Computed values

Compound & Space group & Theory & Result & experiment \\
\hline
Cs2Cd2O3 & P21/c & r²SCANh & theoretical minimum direct band gap 2.02 eV; density 6.22 g/cm³; E_hull (compound itself excluded from the hull) 14 meV per atom & - \\
InGaO3 & R-3 & HSE & theoretical minimum direct band gap 3.58 eV & InGaO3 (β-Ga2O3 type, C2/m): band gap = 3.3 eV (approximate) \\
Ca(SH)Cl & C2/m & HSE & theoretical minimum direct band gap 5.10 eV; theoretical electronic band gap Eg with SOC included 5.02 eV & - \\
TlIn2NpBr6 & R3 & HSE & theoretical minimum direct band gap 3.30 eV & - \\
Cs2NaCrF6 & R-3m & r²SCAN+U & theoretical minimum direct band gap 4.11 eV & - \\
Fr2TeS2 & Cmc21 & HSE & theoretical minimum direct band gap 2.14 eV; theoretical electronic band gap Eg with SOC included 2.07 eV; theoretical smallest direct gap including spin–orbit coupling (SOC) 2.10 eV & - \\
Ca2Pd3O8 & R-3m & HSE & theoretical minimum direct band gap 2.82 eV; theoretical electronic band gap Eg with SOC included 2.79 eV & - \\
HfHSeI & R3m & r²SCAN+rVV10 & theoretical minimum direct band gap 2.46 eV; theoretical electronic band gap Eg with SOC included 1.89 eV & - \\